Simulation summary

Mg-Pt-Ag compound Mg2PtAg (P4/mmm) by DFT-PBEsol -> unit cell volume (Z = 1) 66.02 Å³
niobium arsenide NbAs (I41md) by DFT (LDA) -> cell volume (8 atoms) 135.2 Å³
Rh-Ni-Al compound RhNi3Al4 (P4/mmm) by hybrid DFT (HSE06) -> unit cell volume 97.12 Å³, number of formula units Z 1, volume per atom 12.14 Å³
Cr-Co compound Cr2Co (Fd-3m) by DFT (r2SCAN) -> volume of the conventional unit cell 269.3 Å³, number of atoms in the cell 24
NaLiSb2Se4 (Cm) by PET-OMat-S (machine-learned potential) -> conventional cell volume (16 atoms) 419.4 Å³
zirconium cadmium telluride Zr2CdTe (Fm-3m) by r²SCAN+rVV10 -> cell volume V (Z = 4) 348.6 Å³
CsSnIO6 (P312) by r²SCANh -> volume of the conventional unit cell (9 atoms) 164.7 Å³
hafnium silicide HfSi2 (P6222) by MACE-MPA-0 (machine-learned potential) -> cell volume V 144.3 Å³, number of atoms in the cell 9, volume per atom 16.03 Å³